Calculated properties

crystal & method & remark & per-atom formation energy [eV/atom] \\
\hline
Si₀.₈₁La₀.₁₉O₁.₉₀₅ glass & r2SCAN & a learned potential made the glass & -3.066 \\